DFT results

InGa<sub>2</sub>N<sub>3</sub> (space group Cc) / r2SCAN+rVV10 / net moment 0.00 μB per formula unit